Calculated properties

Q: What does MACE-MPA-0 (a learned potential that was trained on PBE), at its own relaxed structure and not DFT's give for β-potassium borohydride?
A: The formation energy is -0.39 eV per atom.
When KBH4 (Fm-3m) is measured, the formation enthalpy is -226.9 kJ/mol, or -0.39194 eV/atom (single crystal, 298.15 K).

Q: What does HSE06+D3 give for Bi2OS2 [P4/nmm]?
A: The lowest optical phonon at the zone centre (negative if imaginary) is 15.59 cm⁻¹.

Task: estimate the DFT-r2SCAN result for Ag2CdSiSeS3 [Cm].
Answer: electron mass (at 2° from a) 0.19 m_e, electron mass (along b) 0.20 m_e and electron mass (at 2° from the normal to the ab plane) 0.24 m_e

Task: estimate the DFT-r2SCAN result for Ni2Rh2AsP [P4mm].
Answer: nearest neighbours (Rh–P) 2.24 Å, nearest neighbours (Ni–P) 2.26 Å and nearest neighbours (Rh–As) 2.36 Å

Task: estimate the r2SCAN+rVV10 result for Ti2NbSe6 [C2/m].
Answer: colour CIELAB (L*) 60, colour CIELAB (a*) 18, colour CIELAB (b*) 5 and colour CIELAB (C*) 18

Q: What does r2SCAN+U give for Na2CaNpCl8 [P2/m]?
A: The site moments (Np) is 2.87 μB.

Q: What does DFT-r2SCAN give for Hg6S4SeTe [P3m1]?
A: The lattice constant a is 4.299 Å, the lattice constant c is 21.17 Å, the density is 7.538 g/cm³, the mean distance to the nearest neighbour is 2.601 Å, the shortest distance from Se to its first shell of neighbours is 2.661 Å and the longest distance from Se to its first shell of neighbours is 2.690 Å.

Task: estimate the r2SCAN+rVV10 result for amorphous arsenic-tellurium-sulfur (5 at.% As, 50 at.% Te and 45 at.% S) (remark: a learned potential made the glass).
Answer: mean Born charge (As) 2.07 e, mean Born charge (S) -1.21 e and mean Born charge (Te) 0.88 e

Task: estimate the r2SCAN+rVV10 with HSE06 band edges result for the MgO(100)/BaO2(001) interface.
Answer: valence offset (film less substrate) -0.60 eV and conduction offset (film less substrate) 2.24 eV

Task: estimate the DFT-r2SCAN result for BaZnAs2O7 [P2_1/c].
Answer: mean Bader basin volume (Ba) 23.9 Å³, mean Bader basin volume (Zn) 10.4 Å³, mean Bader basin volume (As) 7.7 Å³ and mean Bader basin volume (O) 15.8 Å³

Q: What does MACE-MPA-0 (machine-learned potential) give for the (10-10) surface of Nb2IrCo3 [P63/mmc] (12.3 Å film)?
A: The surface energy is 2.29 J/m².

Q: What does DFT-HSE06 give for Br on the N site (Br_{N}) in β-silicon nitride [P6_3/m] (Wyckoff 2c, x = 1/3, y = 2/3, z = 0.25) (remark: further charges may be stable)?
A: The transition level above valence band (+2/+1) is 2.44 eV, the transition level below conduction band (+2/+1) is 3.33 eV and the transition level below conduction band (+1/0) is 2.71 eV.

Q: What does r2SCAN+rVV10 give for Na3P(0001) on top of SrCO3(100)?
A: The work of separation is 0.81 J/m², the shortest distance across is 2.21 Å and the interface dipole is -0.86 eV.

Q: What does r2SCAN+rVV10 give for C11H23FeN2SSi2 [P-1]?
A: The nearest neighbours (H–C) is 1.08 Å, the nearest neighbours (N–C) is 1.34 Å, the nearest neighbours (N–Si) is 1.74 Å, the nearest neighbours (N–Fe) is 1.92 Å and the nearest neighbours (Fe–S) is 2.20 Å.

Q: What does DFT-r2SCAN give for CaNi2Sn2 [P4/nmm]?
A: The formation energy is -0.40 eV per atom.

Task: estimate the DFT-r2SCAN result for BiScWO6 [P-31c].
Answer: mean Bader charge (Bi) 2.12 e, mean Bader charge (Sc) 2.10 e, mean Bader charge (W) 3.13 e and mean Bader charge (O) -1.23 e

Q: What does r2SCAN+rVV10 give for La8Bi5Se [I-4]?
A: The plasma frequency is 1.67 eV, the rms Fermi velocity is 1.92 ×10⁵ m/s, the resistivity times mean free path is 36.2 ×10⁻¹⁶ Ω m², the lowest plasma frequency is 1.49 eV, the highest plasma frequency is 1.75 eV and the resistivity times mean free path along best axis is 32.8 ×10⁻¹⁶ Ω m².

Q: What does r2SCAN shifted to the HSE06 gap give for LiBaClF2 [Cmcm]?
A: The refractive index at long wavelengths is 1.62, the electronic permittivity is 2.62, the refractive index at 589 nm is 1.63, the birefringence at long wavelengths is 0.027, the birefringence at 589 nm is 0.029 and the Abbe number is 61.

Q: What does DFT-HSE06 give for MgVP4O12 [C2/c] (remark: the magnetic order is undecided)?
A: The magnetic moment is 0.17 μB per atom.

Q: What does DFT-r2SCAN give for Mg3BN3 (magnesium boron nitride) [P4/mmm]?
A: The gap slope with pressure is -2.1 meV/GPa, the calculated gap slope with log volume is 0.26 eV, the calculated least direct gap slope with log volume is 0.52 eV and the hydrostatic bulk modulus is 124 GPa.

Q: What does r2SCAN+rVV10 give for Ti(0001) on top of InSe(0001) (P-6m2) (remark: this method failed a lab check: work of separation)?
A: The work of separation is 2.24 J/m².

Q: What does r2SCAN+U and HSE06 give for Nd2Mo2O7 [I4_1/a]?
A: The strongest infrared line is 386 cm-1, the strongest infrared line's intensity is 4745 km/mol, the total infrared intensity is 13424 km/mol and the highest polar longitudinal frequency is 655 cm-1.

Q: What does r2SCAN+rVV10 give for MnSe2 (manganese diselenide) [Cmce]?
A: The states at the Fermi level is 0.26 per eV per atom.

Task: estimate the r2SCAN+rVV10 result for Fr2CuO2 [I4/mmm].
Answer: unscreened plasma energy of free electrons 1.45 eV, least unscreened plasma energy over polarisations 0.52 eV, lowest plasmon 1.02 eV, width of clear window above plasmon 3.18 eV, plasmonic quality −ε1/ε2 at 633 nm 0.28 and sunlight absorbed by an opaque piece 78 %

Q: What does DFT-r2SCAN give for VW2Mo3 [Cmmm]?
A: The elastic constant (C44) is 108 GPa, the elastic constant (C55) is 164 GPa and the elastic constant (C66) is 105 GPa.

Q: What does DFT-r2SCAN give for Cr5Ir [P4/mmm] (remark: doubtful)?
A: The magnetic moment is 0.43 μB per atom.

Q: What does DFT-r2SCAN give for CaZr3Rh4 [R-3m]?
A: The mean Bader charge (Ca) is 1.28 e, the mean Bader charge (Zr) is 1.61 e and the mean Bader charge (Rh) is -1.53 e.

Q: What does DFT-r2SCAN give for LiBeN [P21/c]?
A: The hole mass (at 15° from c) is 1.1 m_e, the hole mass (at 15° from the normal to the bc plane) is 4.6 m_e and the hole mass (along b) is 4.6 m_e.

Q: What does SOGGA give for Ta2NbW5 [Amm2]?
A: The volume is 16.2 Å³ per atom.

Q: What does DFT-r2SCAN give for Nd6TcO12 [R-3]?
A: The hole mass (in the ab plane) is 36 m_e and the hole mass (along c) is 4.2 m_e.

Task: estimate the r2SCAN shifted to the HSE06 gap result for RbAgGeF6 [P312].
Answer: refractive index at 589 nm (across c) 1.42 and refractive index at 589 nm (along c) 1.41

Task: estimate the MACE-MPA-0 (machine-learned potential) result for Ta2MnPd9 [I4/mmm] (uniaxial strain ε = +2.4% along [100]) (remark: not the ground state).
Answer: energy relative to the unstrained cell 6.231 meV/atom and uniaxial stress, positive in tension 5.085 GPa